Calculated properties

TiRhIrAl (space group P4mm); MACE-MPA-0 (machine-learned potential); cell volume V 57.18 Å³; number of formula units Z 1
Sr3AsS2 (space group P-62m); HSEsol; unit cell volume 335.6 Å³; number of atoms in the cell 12
RbO3Cl (space group R3m); revPBE+D3(BJ); conventional cell volume (hexagonal axes) 268.7 Å³; number of formula units Z 3
Rb2TaSBr5 (space group I4mm); r²SCAN; unit cell volume 589.6 Å³; number of atoms in the cell 18
Pb6SnTe7 (space group R-3); PBE; unit cell volume (hexagonal axes) 1476 Å³; number of formula units Z 3
CsLi2SbBr6 (space group R-3); PET-MAD-S 1.6 (machine-learned potential); volume of the unit cell (hexagonal axes, 30 atoms) 1088 Å³
Y2RhSi2 (space group P4/mbm); PBEsol; unit cell volume 186.0 Å³; number of formula units Z 2
ordered Mg0.2Zn0.8Te0.8S0.2 (space group I-4); HSE06; unit-cell volume 555.5 Å³; number of atoms in the cell 20
Zr2Ir (space group I4/mcm); PBE; cell volume 244.9 Å³; number of atoms in the cell 12
BaSnSb (space group P-6m2); r2SCAN+rVV10; volume of the unit cell 108.0 Å³; number of formula units Z 1
CeThO4 (space group R-3m); r²SCAN; cell volume (hexagonal axes) 252.7 Å³; number of atoms in the cell 18; volume per atom 14.04 Å³
SnSi4CGe4 (space group R3m); PET-MAD-S 1.6 (machine-learned potential); unit cell volume (hexagonal axes, Z = 3) 611.5 Å³